DFT results

Compound & Theory & Binding of PH3 [kJ/mol] & Binding of CO2 [kJ/mol] & Largest sphere that passes [Å] \\
\hline
Cd MOF-74 with Mg on 1 of six sites and F on its rings & the DFT code (rVV10) & 99.1 & 48.1 & 9.4 \\